First-principles data

Formula  Space group  Method  Remark  Result
RbScMnCl₆  P312  MACE-MPA-0 (machine-learned potential)  -  volume of the conventional unit cell 310.7 Å³; number of formula units Z 1
SrCa₂NP  P4/mmm  DFT-PBEsol  -  volume of the unit cell (5 atoms) 109.6 Å³; volume per atom 21.91 Å³
ordered In₀.₂₅Ga₀.₂₅Al₀.₅N  P3m1  DFT-PBE  -  unit cell volume (8 atoms) 97.62 Å³
ordered Cu₂ZnSn₀.₅Ge₀.₅Se₄  C2  DFT-PBEsol  -  cell volume (32 atoms) 707.0 Å³; volume per atom 22.09 Å³
RbBiS₂  R3m  PBEsol+D3(BJ)  -  volume of the conventional unit cell (hexagonal axes) 323.2 Å³; number of atoms in the cell 12
ordered Hf₃Ta₀.₅Nb₀.₅C₄  C2/m  DFT (r2SCAN)  -  unit cell volume (32 atoms) 386.9 Å³
CsK3Cl4  Pm-3m  CHGNet 0.3.0 (machine-learned potential)  -  conventional cell volume 283.0 Å³; number of formula units Z 1; volume per atom 35.37 Å³
Ti5In4  I4/mmm  DFT-PBEsol  -  volume of the conventional unit cell 333.1 Å³; number of atoms in the cell 18; volume per atom 18.51 Å³
Sn3GeSe8  C2/m  rev-vdW-DF2  -  conventional cell volume 610.4 Å³; number of formula units Z 2
Mn(NO3)2  Pa-3  r2SCAN+U  -  unit cell volume (Z = 4) 450.0 Å³
HgAs2O6  P-31m  DFT (r2SCAN)  -  unit cell volume (Z = 1) 103.7 Å³
MgZn₂O₃  P3m1  PET-OMAD-S (machine-learned potential)  -  cell volume (6 atoms) 71.05 Å³; volume per atom 11.84 Å³
Sn₃PbSe₃S  P4/mmm  PET-OMat-S (machine-learned potential)  -  volume of the unit cell (Z = 1) 221.8 Å³
LuScTiCo₃  C2/m  DFT (r2SCAN)  doubtful  volume of the conventional unit cell (Z = 4) 369.4 Å³
NdB4  P4/mbm  optB88-vdW  -  unit cell volume 216.0 Å³; number of formula units Z 4
TaSi₇C₈  R3m  DFT-PBE  -  conventional cell volume (hexagonal axes, 48 atoms) 528.2 Å³